First-principles data

According to r²SCAN, Ba7Sc(BO3)6 in R-3 has an average phonon wavenumber of 426 cm-1, a Debye temp. (from avg. phonon frequency) of 817 K, a maximum phonon gap of 234 cm-1, a zero-point energy of 79.2 meV/atom and a cV(298 K) of 0.417 J/g·K.